At the r²SCAN level, La3Pd3Zn (Cmcm) shows a shortest Pd–Zn bond length of 2.66 Å, a nearest-neighbour spacing d(Pd–Pd) of 2.89 Å and a shortest La–Pd bond length of 3.01 Å.
At the r²SCAN level, LaEuCoH6 (F-43m) shows an atomic volume of 10.8 Å³/atom.